DFT results

PBEsol predicts that MgHg2Zn3Te6 in Cm has a calculated band gap of 0.38 eV.
HSE06 gives CsNdTe<sub>2</sub> in R-3m (remark: 4f levels left out) a calculated band gap of 1.88 eV.
HSE06 gives phosphorus(III) iodide (PI<sub>3</sub>) in P-31m a calculated band gap of 2.27 eV.
HSE06 predicts that C<sub>9</sub>H<sub>16</sub>N<sub>2</sub>O<sub>4</sub>S in P2<sub>1</sub> has a calculated band gap of 6.27 eV.
SCAN gives silicon(IV) sulfide (SiS<sub>2</sub>) in Pnnm a calculated band gap of 1.04 eV.
HSE06 gives Au<sub>2</sub>SnP<sub>2</sub> in Cmcm a calculated band gap of 0.00 eV.
HISS predicts that a (10-10) slab of Ti<sub>10</sub>Sn<sub>7</sub> in P-31m (d<sub>slab</sub> = 14.1 Å) has a calculated band gap of 0.00 eV.
HSEsol predicts that CaAu<sub>3</sub>Zn<sub>3</sub> in P6<sub>3</sub>/m has a calculated band gap of 0.00 eV.
HSE06 gives ThRhP in P6<sub>3</sub>/mmc a calculated band gap of 0.00 eV.
HSE06 gives Na<sub>6</sub>PbI<sub>8</sub> in Fm-3m a calculated band gap of 3.94 eV.
HSE06 predicts that Ca<sub>2</sub>SnTe<sub>3</sub> in Immm (-2% strain applied along the [010] axis) has a calculated band gap of 1.53 eV.
HSE06 gives Sr<sub>4</sub>Sb<sub>2</sub>O<sub>9</sub> in P2<sub>1</sub>/c a calculated band gap of 3.77 eV.